{"compound": "Sr3FeN3", "space_group": "Cmcm", "method": "r2SCAN shifted to the HSE06 gap", "refractive index for 589 nm light polarised parallel to the a-axis": 2.31, "refractive index along the b axis at 589 nm": 2.34, "refractive index n_c at 589 nm": 2.52}
{"compound": "Y7C2NI12", "space_group": "P-1", "method": "r2SCAN+rVV10 shifted to the HSE06 gap", "refractive index at 589 nm in a direction 40° from the b axis": 2.39, "589 nm refractive index for polarization 32° off the c-axis": 2.42, "589 nm refractive index along an indicatrix axis inclined at 20° to a": 2.53}
{"compound": "BaH2", "space_group": "P6_3/mmc, No. 194", "method": "r2SCAN shifted to the HSE06 gap", "ordinary refractive index at 589 nm": 2.20, "refractive index n_c at 589 nm": 2.10}
{"compound": "In4HgP4S", "space_group": "R3m, No. 160", "method": "r2SCAN+rVV10 shifted to the HSE06 gap", "ordinary refractive index at 589 nm": 3.25, "refractive index n_c at 589 nm": 3.36}